| Compound | Symmetry | System | Functional | Result |
|---|---|---|---|---|
| tetragonal Nb-V-Mo compound Nb6VMo | I4/mmm | - | r²SCAN | interband contribution to ε2 at 3 eV 19; interband contribution to ε2 at 5 eV 18 |
| monoclinic yttrium arsenide Y6As5 | C2/m | - | r²SCAN | transport spin polarization (negative if minority spins dominate) 0.00 %; ħω_p (minimum over directions) 2.32 eV; largest principal plasma frequency 2.53 eV; resistivity–mean free path product 41.9 10⁻¹⁶ Ω m²; ρλ along the best axis 37.7 10⁻¹⁶ Ω m²; worst-axis ρλ product 45.8 10⁻¹⁶ Ω m² |
| tetragonal Sr2ScO3I | P4/nmm | - | r²SCAN + SOC | r2SCAN Eg w/ SOC 4.08 eV |
| hexagonal Ce-Ir compound CeIr5 | P6/mmm | - | r²SCAN | E_f -0.38 eV/atom |
| orthorhombic strontium platinum hydride SrPtH4 | Immm | sheared by +3.38% between the [001] and [100] axes | revTPSS | electron effective mass 0.28 m0 |
| tetragonal Ti-Ta-Pd compound Ti2TaPd9 | P4/mmm | - | r²SCAN | Ti 3d orbital occupancy per atom 2.7; titanium 3d band centre (filled states only, Fermi level at zero) -2.84 eV; Ta 5d orbital occupancy per atom 3.7; tantalum 5d band centre (filled states only, Fermi level at zero) -4.04 eV; Pd 4d orbital occupancy per atom 9.2; palladium 4d band centre (filled states only, Fermi level at zero) -3.97 eV |
| tetragonal Au-Ag-Zn-Cd compound Au4Ag2ZnCd | I4/mmm | [110] axis strained uniaxially by +2% | GGA-PBEsol | average DOS within approximately ±0.2 eV of the Fermi level 0.291 states/eV per atom; E(ε) − E(0) 0.632 meV per atom; axial stress under uniaxial loading (tensile positive) 0.681 GPa |
| cubic rhodium antimonide RhSb3 | Im-3 | - | r²SCAN | lattice vibrational free energy at 50 K 27 meV per atom; lattice vibrational free energy at 100 K 23 meV per atom; lattice vibrational free energy at 200 K 3 meV per atom; lattice vibrational free energy at 298 K -29 meV per atom; lattice vibrational free energy at 600 K -169 meV per atom; lattice vibrational free energy at 1000 K -415 meV per atom |